Simulation summary

| Crystal | Symmetry | Functional | Result |
|---|---|---|---|
| Ag$_{2}$GeHgS$_{3}$Se | #8 | DFT (r2SCAN) | unit cell volume 382.1 Å³; number of atoms in the cell 16; volume per atom 23.88 Å³ |
| Ti4NbCN4 | R3m | DFT (PBEsol) | unit cell volume (hexagonal axes, 30 atoms) 290.0 Å³; volume per atom 9.666 Å³ |
| BCCa$_{2}$Ru$_{2}$ | #99 | MS-PBEl | unit cell volume (Z = 1) 124.6 Å³; volume per atom 20.76 Å³ |
| CsNiO2 | Cmce | DFT (r2SCAN) | unit cell volume (32 atoms) 601.0 Å³; volume per atom 18.78 Å³ |
| Cs$_{2}$KO$_{5}$Pu | #71 | DFT (r2SCAN) | unit cell volume 374.6 Å³; number of formula units Z 2 |
| In$_{4}$PdZn | #123 | vdW-DF3-opt2 | unit cell volume 135.8 Å³; number of formula units Z 1 |
| Ba2Pd4InSn3 | P-4m2 | DFT (r2SCAN) | unit cell volume 245.2 Å³; number of formula units Z 1; volume per atom 24.52 Å³ |
| AsFeNiO$_{5}$ | #15 | hybrid DFT (HSE06) | unit cell volume 375.0 Å³; number of atoms in the cell 32; volume per atom 11.72 Å³ |
| ordered Mg$_{0.5}$Hg$_{0.5}$Te$_{0.25}$Se$_{0.75}$ | #42 | MS0 | unit cell volume (32 atoms) 934.6 Å³ |
| Sr3Hf2TaO9 | P-3m1 | DFT (PBEsol) | unit cell volume 202.3 Å³; number of atoms in the cell 15 |
| PdY$_{2}$Zn | #11 | DFT (r2SCAN) | unit cell volume (Z = 2) 182.5 Å³ |
| molysite (iron trichloride) | - | r2SCAN+U+rVV10 | unit cell volume (hexagonal axes) 553.9 Å³; number of formula units Z 6 |